Simulation summary

GGA-PBEsol predicts that the niobium gallium phosphide Nb2GaP (R-3m) (at the lattice parameters of Zr2GaP) has an in-plane ρ0 × λ (⊥ c) of 11.95 10⁻¹⁶ Ω m² and a c-axis resistivity–mean free path product of 11.35 10⁻¹⁶ Ω m².
r²SCAN predicts that LaIrCu intermetallic (P-6m2) has an in-plane ρ0 × λ (⊥ c) of 13.49 10⁻¹⁶ Ω m² and a c-axis resistivity–mean free path product of 28.95 10⁻¹⁶ Ω m².
r²SCAN predicts that Ti3WAu2 (P4/mmm) has an in-plane ρ0 × λ (⊥ c) of 9.873 10⁻¹⁶ Ω m² and a c-axis resistivity–mean free path product of 14.44 10⁻¹⁶ Ω m².
r²SCAN predicts that Mo3Sn intermetallic (P4/mmm) has an in-plane ρ0 × λ (⊥ c) of 7.625 10⁻¹⁶ Ω m² and a c-axis resistivity–mean free path product of 7.330 10⁻¹⁶ Ω m².